PBEsol gives MnAl₃ (#139) a current weighted mean free path at 300 K of 6.9 nm and a size of the currents spin polarisation of 0.0 %.

PBEsol predicts that LaCo13 (Fm-3c) has a current weighted mean free path at 300 K of 16 nm and a currents spin polarisation towards the majority of 94 %.